Computed values

1. RuFeSr2O6 (C2/m, #12), double counting: following, kelvin: 600: PBEsol+DMFT at 600 K relative spectral weight of the magnetic ions at the poorer edge of that gap 17 %